Simulation summary

| Crystal | Space group | Method | Result |
|---|---|---|---|
| VPd4Si5 | P3m1 | HSE06 | cell volume V (Z = 1) 158.1 Å³ |
| monoclinic Mo₂As₃P | Cm | PBEsol | volume of the conventional unit cell 191.7 Å³; number of formula units Z 2 |